MACE-MPA-0 (machine-learned potential) run on GaIn2BNP3 (#1) finished: volume of the unit cell (Z = 1) = 143.4 Å³, volume per atom = 17.93 Å³
GGA-PBEsol run on Ti2HfO6 (#21) finished: volume of the unit cell (18 atoms) = 376.1 Å³
r²SCAN run on InRh5Ta4 (#123) finished: volume of the unit cell = 157.8 Å³, number of atoms in the cell = 10
BLYP run on AuSn8Sb (C222) (remark: doubtful: it relaxed to a cell whose proportions differ from the given one's by over 8%) finished: volume of the unit cell = 624.0 Å³, number of atoms in the cell = 20, volume per atom = 31.20 Å³
GGA-PBE run on PbSnBa2O6 (#225) finished: volume of the unit cell = 620.4 Å³, number of formula units Z = 4
GGA-PBEsol run on ZnCdMg2O4 (#156) finished: volume of the unit cell (8 atoms) = 102.8 Å³, volume per atom = 12.85 Å³
r2SCAN+U run on LiFeF4 (Pbcn) finished: volume of the unit cell (24 atoms) = 247.0 Å³, volume per atom = 10.29 Å³
GGA-PBEsol run on ZrSrF6 (#225) finished: volume of the unit cell = 688.0 Å³, number of atoms in the cell = 32
HSE run on Cu16Y7LiO32 (#1) finished: volume of the unit cell (56 atoms) = 603.7 Å³
DFT-LDA run on AlInP2 (#115) finished: volume of the unit cell = 178.5 Å³, number of atoms in the cell = 8, volume per atom = 22.32 Å³
DFT-LDA run on GaInTe2 (#160) finished: volume of the unit cell (hexagonal axes, 12 atoms) = 378.8 Å³
r2SCAN+rVV10 run on Zn4SrO5 (#156) finished: volume of the unit cell (Z = 2) = 265.2 Å³
r²SCAN run on CaKH3 (#62) finished: volume of the unit cell (20 atoms) = 350.6 Å³
r2SCAN+rVV10 run on WPb2CaO6 (#12) finished: volume of the unit cell = 279.3 Å³, number of formula units Z = 2, volume per atom = 13.97 Å³
HSE06+D3 run on CdAg2SiTe3S (#1) finished: volume of the unit cell (Z = 1) = 220.6 Å³
PBEsol+D3 run on BaLi2Se2 (#139) finished: volume of the unit cell (Z = 2) = 220.1 Å³